Simulation summary

We ran r²SCAN+rVV10 with HSE06 band edges on R-3m KNdTe2(10-11) on P63/mmc BN(0001), fit 2 (remark: 4f levels left out) and found that its valence-band edge of KNdTe2 above that of BN is 2.21 eV and its conduction-band edge of KNdTe2 above that of BN is -1.72 eV.

When a hexagonal MoS2(0001)/orthorhombic BaTiO3(100) junction is calculated with r²SCAN+rVV10 with HSE06 band edges, the valence-band edge of MoS2 above that of BaTiO3 is 1.45 eV and the conduction-band edge of MoS2 above that of BaTiO3 is -0.617 eV.

When a cubic CaTe(100)/cubic Lu2O3(100) junction is calculated with r²SCAN+rVV10 with HSE06 band edges, the valence-band edge of CaTe above that of Lu2O3 is 3.45 eV and the conduction-band edge of CaTe above that of Lu2O3 is -0.239 eV.

We ran r²SCAN+rVV10 with HSE06 band edges on a cubic In2O3(110)/cubic BeSe(110) junction and found that its valence-band edge of In2O3 above that of BeSe is -2.42 eV and its conduction-band edge of In2O3 above that of BeSe is -3.15 eV.

When Fm-3m KBr(110) on Pna21 BiInO3(100) is calculated with r²SCAN+rVV10 with HSE06 band edges, the valence-band edge of KBr above that of BiInO3 is -0.781 eV and the conduction-band edge of KBr above that of BiInO3 is 0.896 eV.